- Sr3CdO4 in Cmmm: r²SCAN field gradient Vzz (Cd) -1.39 ×10²¹ V/m², field gradient's asymmetry (Cd) 0.02
- Sc6Ge2PS3 in C2/m: r²SCAN field gradient Vzz (Ge) -1.33 ×10²¹ V/m², field gradient's asymmetry (Ge) 0.53, quadrupole coupling size (Ge) 6.32 MHz, highest NQR line (Ge) 1.03 MHz, field gradient Vzz (P) -0.35 ×10²¹ V/m², field gradient's asymmetry (P) 0.97
- C14H12ClIN2O4 in P-1: r2SCAN+rVV10 field gradient Vzz (I) 125 ×10²¹ V/m², field gradient's asymmetry (I) 0.09, quadrupole coupling size (I) 2072 MHz, highest NQR line (I) 621 MHz, field gradient Vzz (Cl) 35.1 ×10²¹ V/m², field gradient's asymmetry (Cl) 0.18
- TiAs2 in Pnma: r²SCAN field gradient Vzz (Ti) -1.85 ×10²¹ V/m², field gradient's asymmetry (Ti) 0.29, quadrupole coupling size (Ti) 11.0 MHz, highest NQR line (Ti) 2.34 MHz
- MnYbGe in Pnma: r²SCAN field gradient Vzz (Mn) 1.67 ×10²¹ V/m², field gradient's asymmetry (Mn) 0.69, quadrupole coupling size (Mn) 13.3 MHz, highest NQR line (Mn) 3.72 MHz, field gradient Vzz (Ge) 4.05 ×10²¹ V/m², field gradient's asymmetry (Ge) 0.23
- Fe4VZr5 in P4/mmm: r²SCAN field gradient Vzz (V) 3.22 ×10²¹ V/m², field gradient's asymmetry (V) 0.00, quadrupole coupling size (V) 4.05 MHz, highest NQR line (V) 0.867 MHz
- C20H28CuNa2O26 in C2/m: r2SCAN+rVV10 field gradient Vzz (Na) 0.82 ×10²¹ V/m², field gradient's asymmetry (Na) 0.40, quadrupole coupling size (Na) 2.07 MHz, highest NQR line (Na) 1.06 MHz, field gradient Vzz (Cu) -23.6 ×10²¹ V/m², field gradient's asymmetry (Cu) 0.34
- SnGa6Sr12 in Im-3: r²SCAN field gradient Vzz (Sr) 3.79 ×10²¹ V/m², field gradient's asymmetry (Sr) 0.57, quadrupole coupling size (Sr) 28.0 MHz, highest NQR line (Sr) 4.53 MHz, field gradient Vzz (Ga) 5.52 ×10²¹ V/m², field gradient's asymmetry (Ga) 0.32
- NpFeMgO6 in P-31c: r2SCAN+U field gradient Vzz (O) 5.09 ×10²¹ V/m², field gradient's asymmetry (O) 0.63, quadrupole coupling size (O) 3.15 MHz, highest NQR line (O) 0.886 MHz
- VSn3Sr4O12 in Fmmm: r2SCAN+U field gradient Vzz (V) 10.3 ×10²¹ V/m², field gradient's asymmetry (V) 0.22, quadrupole coupling size (V) 12.9 MHz, highest NQR line (V) 2.75 MHz
- AlRu3Ge2 in P4/mmm: r²SCAN field gradient Vzz (Al) 0.50 ×10²¹ V/m², field gradient's asymmetry (Al) 0.00, quadrupole coupling size (Al) 1.79 MHz, highest NQR line (Al) 0.537 MHz, field gradient Vzz (Ge) -0.77 ×10²¹ V/m², field gradient's asymmetry (Ge) 0.00
- YO(OH) in P21/m: r²SCAN field gradient Vzz (Y) -1.99 ×10²¹ V/m², field gradient's asymmetry (Y) 0.14, field gradient Vzz (H) 4.51 ×10²¹ V/m², field gradient's asymmetry (H) 0.00, quadrupole coupling size (H) 0.312 MHz, highest NQR line (H) 0.234 MHz
- LaBaLiTe3 in Cmcm: r2SCAN+rVV10 field gradient Vzz (Li) -0.034 ×10²¹ V/m², field gradient's asymmetry (Li) 0.36, quadrupole coupling size (Li) 0.033 MHz, highest NQR line (Li) 0.017 MHz, field gradient Vzz (Ba) -3.91 ×10²¹ V/m², field gradient's asymmetry (Ba) 0.40
- Sn2Ag14Te9 in P-1: r2SCAN+rVV10 field gradient Vzz (Sn) -4.46 ×10²¹ V/m², field gradient's asymmetry (Sn) 0.60
- WNbTa in Fmm2: r²SCAN field gradient Vzz (Ta) -3.04 ×10²¹ V/m², field gradient's asymmetry (Ta) 0.74, quadrupole coupling size (Ta) 233 MHz, highest NQR line (Ta) 47.0 MHz, field gradient Vzz (Nb) -3.14 ×10²¹ V/m², field gradient's asymmetry (Nb) 0.59
- FrNbP2O8 in C2/m: r²SCAN field gradient Vzz (P) -5.35 ×10²¹ V/m², field gradient's asymmetry (P) 0.14